formula, space group, theory, result
Na2Ga2SeTe3, C2, LDA, average electron effective mass 0.18 m_0
Rb₆AtCl₅, "C2/m, no. 12", r2SCAN+rVV10, average volume per atom 37.8 Å^3/atom
Zr7Co2Rh2, Imm2, r2SCAN, average atomic basin volume of zirconium from Bader analysis 16.7 Å³; average atomic basin volume of cobalt from Bader analysis 21.0 Å³; average atomic basin volume of rhodium from Bader analysis 25.2 Å³
Mg₂InVN₄, "Pmn2₁, no. 31", r2SCAN, formation energy relative to the convex hull 10 meV/atom; cohesive energy per atom 4.59 eV/atom; density 4.38 g cm⁻³